Calculated properties

When Mg₉SiSb₂N₂ in P3̄m1 is calculated with r²SCAN+rVV10, the magnetic moment per formula unit is 0.00 μB.
When CuCa₃Sr in P2₁/m is calculated with DFT-r2SCAN, the magnetic moment per formula unit is 0.00 μB.
When SnSr₂Se₄ in Fd3̄m is calculated with r²SCAN+rVV10, the total spin moment is 0.00 μB/formula unit.
When PtSbAs in Pnma is calculated with DFT (LDA), the magnetic moment is 0.00 μB/formula unit.
When Mo₂Nb₂Ta in I4/mmm is calculated with DFT-r2SCAN, the net moment is 0.00 μB/formula unit.
We ran DFT-r2SCAN on Li2SrMgSb2 in P-3m1 and found that its total magnetic moment is 0.00 μB/formula unit.
When VRb₇PAs₃ in Pmn2₁ is calculated with DFT-PBE, the total spin moment is 0.00 μB/formula unit.
We ran HISS on FePtNi10 in C2/m (remark: another spin order may be lower) and found that its magnetic moment per formula unit is 12.53 μB.
We ran DFT-r2SCAN on Li2CaSiTe4 in I-42m and found that its net magnetic moment per formula unit is 0.00 μB.
We ran PBE0 on Ba6HfO8 in Fm-3m and found that its net moment per formula unit is 0.00 μB.
When Hf3Ge in I-4 is calculated with DFT-PBEsol, the total spin moment is 0.00 μB per formula unit.
We ran DFT-PBEsol on Pd₄La₃ in R3̄ and found that its magnetic moment per formula unit is 0.00 μB.